DFT results

formula & space group & method & computed band gap [eV] \\
\hline
RbSbF6 & R-3 & HSE & 7.75 \\